Formula	Symmetry	Method	Result
Al3Sb2P	Cmc2_1, #36	PBEsol	unit-cell volume (24 atoms) 622.7 Å³
Ag2CuAsS4	I-4, #82	r²SCAN+rVV10	unit cell volume 330.2 Å³; number of formula units Z 2; volume per atom 20.64 Å³
SbCu	P63/mmc	optB88-vdW	unit cell volume (4 atoms) 80.79 Å³
Ga4As3F3	Cm	PBEsol	cell volume V (Z = 2) 371.9 Å³; volume per atom 18.60 Å³
YB6	Pm-3m, #221	PET-OMat-S (machine-learned potential)	unit cell volume 68.86 Å³; number of formula units Z 1; volume per atom 9.837 Å³
IrRh5Ni3	P31m, #157	HSE06	unit cell volume (Z = 1) 118.4 Å³; volume per atom 13.15 Å³
Ta6NiPt	Pm-3, #200	HSE06	unit-cell volume 133.9 Å³; number of atoms in the cell 8; volume per atom 16.74 Å³
HgPd2Te3	P-3m1, #164	r²SCAN+rVV10	conventional cell volume (12 atoms) 293.6 Å³
Hf2GaAl	Amm2, #38	r²SCAN	volume of the conventional unit cell 147.8 Å³; number of formula units Z 2
PtCuSn2	Pnnm, #58	PBE	unit cell volume 160.1 Å³; number of formula units Z 2; volume per atom 20.01 Å³
SrCa3O4	C2/m	PBEsol	unit-cell volume 229.9 Å³; number of atoms in the cell 16
C18H20CuN2O10S2	P-1, #2	r²SCAN+rVV10	cell volume V 506.2 Å³; number of atoms in the cell 53
TaGe2	Fddd, #70	HSEsol+SOC	cell volume 378.0 Å³; number of atoms in the cell 24
FeRhO3	R3m, #160	r²SCAN+U	cell volume (hexagonal axes, 15 atoms) 161.1 Å³
Al35WN36	Cm, #8	r²SCAN	unit cell volume (144 atoms) 1513 Å³
Ba2GdCl7	P2_1/c, #14	r²SCAN+rVV10	unit cell volume (40 atoms) 1109 Å³
HgF2	P4/nmm, #129	vdW-DF-cx	conventional cell volume 81.54 Å³; number of atoms in the cell 6
La2SSe2	P-6m2, #187	MACE-MPA-0 (machine-learned potential)	cell volume V (Z = 1) 174.3 Å³; volume per atom 34.85 Å³
TaMnRu2	Fm-3m, #225	r²SCAN	volume of the unit cell (16 atoms) 236.2 Å³
CaSn2F6	P2_1/c, #14	r²SCAN+rVV10	cell volume (18 atoms) 292.3 Å³; volume per atom 16.24 Å³
BaSr7Nb16O32	Cm, #8	r²SCANh	unit-cell volume 1504 Å³; number of atoms in the cell 112
B20 PtAl	P2_13, #198	HSE06	unit cell volume (Z = 4) 115.6 Å³; volume per atom 14.46 Å³
InAl3P3As	Cm, #8	HSE06	unit cell volume 356.7 Å³; number of formula units Z 2; volume per atom 22.29 Å³
LaRuSn	C2/m, #12	PET-OMAD-S (machine-learned potential)	unit cell volume (12 atoms) 279.3 Å³